## hexagonal HfNbN₂ (space group P-6m2)
PBEsol results
energy of formation: -1.41 eV/atom

## Ni3VS4 (space group P-43m)
r2SCAN results
energy of formation: -0.71 eV/atom

## PdZr3S6 (space group P31m)
r2SCAN results
energy of formation: -1.62 eV/atom

## hexagonal GeSb₄Te₇
vdW-DF-cx results
energy of formation: -0.11 eV/atom
observed: formation enthalpy -135.32 kJ/mol (layered tetradymite-like, 298 K, silver-saturated, extrapolated from 455-505 K, EMF of galvanic cells)

## tetragonal RbTlI₂Br₂ (space group I4mm)
r2SCAN results
energy of formation: -0.99 eV/atom

## cubic Cs₂TlAlCl₆ (space group Fm-3m)
r²SCAN+rVV10 results
energy of formation: -1.98 eV/atom

## KLi2Gd2As3 (space group P-6m2)
r2SCAN results
energy of formation: -1.17 eV/atom

## hexagonal KCl₂F (space group P-6m2)
HSE06 results
energy of formation: -1.39 eV/atom

## Hf2IrGe (space group P21/m)
r2SCAN results
energy of formation: -0.88 eV/atom

## monoclinic YBi₂Se₄Cl (space group C2/m)
r²SCAN+rVV10 results
energy of formation: -1.10 eV/atom

## rhombohedral PbSe (space group R-3c)
r²SCAN+rVV10 results
energy of formation: -0.56 eV/atom
observed: PbSe (Fm-3m): formation enthalpy -102.9 kJ/mol (298 K)

## orthorhombic Cr₂O₃F₃ (space group Fdd2)
r²SCAN+rVV10 results
energy of formation: -2.26 eV/atom